{"formula": "tetragonal LaLiSb2", "sg": "No. 129", "xc": "r²SCAN+rVV10", "reflection dip wavelength λ_dip [nm]": 700, "reflectance at the dip [%]": 34}
{"formula": "BaCa2Ga2Al3", "sg": "P63/mmc", "xc": "r²SCAN", "reflection dip wavelength λ_dip [nm]": 690, "reflectance at the dip [%]": 51}